DFT results

Calculations on PdZrSc₂ (P4/mmm, No. 123) with r²SCAN yield a total magnetic moment of 0.00 μB/formula unit.

With LDA, we obtain for Mn3Co (I4/mmm) a total magnetic moment of 0.00 μB/formula unit.